When the (Mg_Hf–Mg_Hf) defect complex in m-hafnium(IV) oxide is calculated with PBE0 (remark: the host may rearrange around Mg_Hf–Mg_Hf(-1)), the binding energy (positive if they attract) (Mg_Hf(-1) + Mg_Hf(0) → Mg_Hf–Mg_Hf(-1)) is 1.17 eV.